First-principles data

Formula & Space group & System & Theory & Remark & Absolute Seebeck coefficient S(T = 300 K) at doping level N = 1e+18 cm⁻³ [uV/K] & Absolute Seebeck coefficient S(T = 300 K) at doping level N = 1e+19 cm⁻³ [uV/K] & Absolute Seebeck coefficient S(T = 300 K) at doping level N = 1e+20 cm⁻³ [uV/K] & Absolute Seebeck coefficient S(T = 300 K) at doping level N = 1e+21 cm⁻³ [uV/K] \\
\hline
AgCdInS$_{3}$ & Cm & p-type carriers & r²SCAN with spin–orbit coupling & The undoped crystal's own electrons and holes change the coefficient by 10 μV/K or more up to 10¹⁸ per cm³ at 600 K and up to 10¹⁹ at 900 K, and the second set's often at heavier doping and lower temperature too. Those values, of which some even have their sign reversed, hang on the gap, and on giving electrons and holes the same relaxation time. r2SCAN usually makes a gap too narrow. HSE06 gives these bands a gap of 1.25 eV & 589 & 391 & 193 & 38 \\